formula, symmetry, method, result
LaYSn2, "P4/mmm, no. 123", rMS-RPBEl, cell volume V 114.3 Å³; number of formula units Z 1; volume per atom 28.57 Å³
Rb2KLuI6, Fm-3m, r2SCAN+rVV10, cell volume V 1898 Å³; number of formula units Z 4
CsTlPo2, "I4/mcm, no. 140", r2SCAN+rVV10, cell volume V 664.8 Å³; number of atoms in the cell 16; volume per atom 41.55 Å³
Bi2MoO6, "Aea2, no. 41", PET-OMat-S (machine-learned potential), cell volume V 525.2 Å³; number of formula units Z 4